monoclinic AgCuBr4 [C2/c] | HSE06 | computed smallest direct gap: 1.09 eV
monoclinic VSi2O6 [C2/c] | HSE06 | computed smallest direct gap: 2.65 eV
rhombohedral BaTiO3 | GW (G0W0 from r²SCAN) | computed smallest direct gap: 4.65 eV | Z factor at the valence band edge: 0.74 | quasi-particle pole strength at the conduction band bottom: 0.75 | computed band gap with SOC: 4.24 eV | computed direct gap E_g,dir with spin-orbit coupling included: 4.60 eV; vs observed: BaTiO3 (P4mm): band gap 3.1 eV (bulk); BaTiO3 (tetragonal, P4mm): smallest direct gap 3.05 eV (single crystal, 298 K, from k^2 extrapolation, optical absorption edge)
orthorhombic GdMnGe2O7 [Cmme] | HSE06 | computed smallest direct gap: 3.77 eV
thiospinel MnSc2S4 | HSE06 | computed smallest direct gap: 2.36 eV
monoclinic KMo2O6F [C2/c] | HSE06 | computed smallest direct gap: 4.25 eV | computed band gap with SOC: 4.21 eV
monoclinic GdAgSeS [P21] | HSE06 | computed smallest direct gap: 1.94 eV
AsS [C2/m] | HSE06 | computed smallest direct gap: 1.07 eV | computed band gap with SOC: 0.90 eV; vs observed: AsS (realgar, P21/c): optical gap 2.4 eV (photoconductivity)
orthorhombic Na3BeAlSi2O8 [P21212] | HSE06 | computed smallest direct gap: 6.22 eV
tetragonal BaCd2Zn2Se4S [P-4m2] | HSE06 | computed smallest direct gap: 2.32 eV
monoclinic BaNb3O7N [Cm] | HSE06 | computed smallest direct gap: 2.52 eV | computed band gap with SOC: 2.52 eV
monoclinic Ba(IO3)2 [C2/c] | r2SCAN | computed smallest direct gap: 4.20 eV | computed band gap with SOC: 4.09 eV
monoclinic LiCaAcSe3 [P21/m] | HSE06 | computed smallest direct gap: 2.35 eV | computed band gap with SOC: 2.24 eV | computed direct gap E_g,dir with spin-orbit coupling included: 2.24 eV
TmAl3(BO3)4 [R32] | HSE06 (remark: 4f levels left out) | computed smallest direct gap: 7.70 eV
orthorhombic Cu2GeTeS2 [Imm2] | HSE06 | computed smallest direct gap: 1.27 eV | computed band gap with SOC: 1.07 eV | crystallographic density D_x: 5.10 g cm⁻³ | ΔE vs. competing phases: 7 meV atom⁻¹
LiNpMo2O8 [C2] | HSE06 | computed smallest direct gap: 1.62 eV